| Crystal | Space group | Method | Result |
|---|---|---|---|
| Y2OsPt3Si4 | P-4m2 | DFT-r2SCAN | unit cell volume (10 atoms) 169.0 Å³ |
| Pt$_{2}$Rb$_{3}$S$_{10}$Sc$_{3}$ | Cm | r2SCAN+rVV10 | cell volume (Z = 2) 900.0 Å³ |
| Cu$_{2}$NiPt | P4/mmm | EAM (force field) | cell volume V 46.77 Å³; number of atoms in the cell 4 |
| CaGd$_{2}$O$_{4}$ | Fd$\bar{3}$m | DFT-r2SCAN | unit-cell volume 922.3 Å³; number of formula units Z 8; volume per atom 16.47 Å³ |
| thallium bismuth selenide | R3m | DFT-r2SCAN | volume of the conventional unit cell (hexagonal axes) 366.0 Å³; number of formula units Z 3 |
| CuO$_{2}$Zn | P$\bar{4}$m2 | r2SCAN+rVV10 | volume of the conventional unit cell 45.69 Å³; number of atoms in the cell 4; volume per atom 11.42 Å³ |
| N$_{8}$Si$_{3}$Sn$_{3}$ | R3 | DFT-r2SCAN | volume of the unit cell (hexagonal axes) 511.1 Å³; number of formula units Z 3 |
| Pb2Zn3SeTe4 | Immm | DFT-r2SCAN | unit-cell volume (20 atoms) 545.4 Å³ |
| HfTaTiRuO8 | P-1 | SevenNet-0 (machine-learned potential) | unit cell volume (Z = 1) 140.2 Å³ |
| YAgTe2 | P-421m | rSCAN | volume of the unit cell 239.2 Å³; number of atoms in the cell 8 |
| HgS$_{4}$Zn$_{3}$ | R3m | GAM | unit cell volume (hexagonal axes) 538.1 Å³; number of formula units Z 3; volume per atom 22.42 Å³ |
| cubic LiLuPd₂ | Fm3̄m | DFT-PBEsol | volume of the unit cell (Z = 4) 268.0 Å³ |
| Ta3W3Ti2 | Immm | EAM (force field) | cell volume 272.8 Å³; number of formula units Z 2 |
| Co$_{2}$FeNi$_{9}$ | P4/mmm | DFT (LDA) | volume of the unit cell 121.2 Å³; number of atoms in the cell 12; volume per atom 10.10 Å³ |
| CaCuGeLiS$_{4}$ | Pc | DFT-r2SCAN | unit-cell volume (16 atoms) 339.2 Å³ |
| BaWN3 | C2/m | DFT-HSE06 | cell volume 335.2 Å³; number of formula units Z 4; volume per atom 16.76 Å³ |
| Cl$_{6}$CrCs$_{2}$K | Fm$\bar{3}$m | DFT-HSE06 | cell volume V (40 atoms) 1245 Å³ |
| cubic SrZrO3 | Pm-3m | AM05 | cell volume (5 atoms) 70.85 Å³ |
| SSb$_{2}$Te$_{2}$ | P$\bar{3}$m1 | r2SCAN+D4 | unit cell volume 152.2 Å³; number of atoms in the cell 5 |
| CeMg$_{2}$P$_{2}$ | P$\bar{3}$m1 | DFT-r2SCAN | volume of the unit cell (Z = 1) 109.5 Å³ |
| CdCu$_{2}$O$_{3}$ | P3m1 | PET-OMat-S (machine-learned potential) | volume of the unit cell (6 atoms) 79.29 Å³ |
| AgGa$_{2}$LiSe$_{4}$ | I$\bar{4}$ | DFT-HSE06 | unit-cell volume (16 atoms) 388.5 Å³ |
| ClCsO$_{2}$Rb | Cm | r2SCAN+rVV10 | unit cell volume 283.8 Å³; number of formula units Z 2; volume per atom 28.38 Å³ |
| MgO$_{10}$P$_{2}$V$_{2}$ | P1 | r2SCAN+U | unit cell volume 169.9 Å³; number of formula units Z 1 |